Computed values

Ag2SiTe3 in Imm2, #44 was studied in r2SCAN+rVV10, where its compression modulus equals 47 GPa.
the Ir-Cu-Al compound Ir3CuAl4 in Im-3m, #229 was studied in r²SCAN, where its magnetic moment equals 0.0 μB per atom.
Li3Pa2TiSe6 in C2/m was studied in r²SCAN, where its N(EF) with SOC equals 0.35 per eV per atom.
HfGe2 (hafnium digermanide) in Fddd, #70 was studied in r²SCAN, where its mean Bader charge on hafnium atoms equals 1.42 e and its mean Bader charge on germanium atoms equals -0.71 e.